Calculated properties

At the r²SCAN level, IrCuZn2 (P4/mmm) shows a minimum Cu–Zn interatomic distance of 2.61 Å and a minimum Ir–Zn interatomic distance of 2.61 Å.
According to HSE06, barium hexafluoroarsenate (Ba(AsF6)2) (P1, no. 1) has a calculated band gap of 8.06 eV.
At the r2SCAN+rVV10 level, CsRbYb2Bi2 (P4mm) shows an energy above hull (E_hull) of 3 meV atom⁻¹, a cohesion energy of 2.68 eV per atom, a volumetric mass density of 6.40 g/cm³ and a ΔEf with SOC of -0.779 eV per atom.
At the r2SCAN+rVV10 shifted to the HSE06 gap level, Rb2CdCl2F2 (I4/mmm) shows an E_onset (direct absorption, α = 1/μm) of 5.70 eV, a calculated energy difference ΔE (absorption onset minus band gap) of 0.29 eV, an E_onset (direct absorption, α = 10/μm) of 6.57 eV, a coefficient of direct absorption for 589 nm light of 0.00 per μm and a η_max of an ideal 0.5 μm thick solar cell (direct transitions only) of 0.0 %.
At the r2SCAN+rVV10 level, SrAgSbSe3 (P21/m, no. 11) shows a mean net atomic charge of Ag from Bader analysis of 0.19 e, a mean net atomic charge of Sr from Bader analysis of 1.51 e, a mean net atomic charge of Sb from Bader analysis of 1.07 e and a mean net atomic charge of Se from Bader analysis of -0.92 e.
At the r2SCAN+U level, Na3Yb2CrO6 (C2/m, no. 12) shows a hole effective mass along the a axis of 6.1 mₑ and a b-axis hole mass mh,b of 6.2 mₑ.
According to r²SCAN, TaVCo2 (P4/mmm) has a Vzz at the Ta nucleus of 1.96 ×10²¹ V/m², an asymmetry parameter of the electric field gradient at Ta of 0.00, a magnitude of e²qQ/h at the Ta site of 150 MHz, a highest nuclear quadrupole resonance frequency of tantalum of 32.1 MHz, a Vzz at the V nucleus of -0.86 ×10²¹ V/m² and an asymmetry parameter of the electric field gradient at V of 0.00.
According to PBEsol, TaNbN2 (P31m, no. 157) has a phonon-limited basal-plane resistivity at 300 K of 19.39 μΩ cm, a phonon-induced electrical resistivity in the c direction at 300 K of 16.00 μΩ cm, an electron-phonon coupling strength λ of 0.115 and a mean free path of electrons at 300 K of 27.39 nm.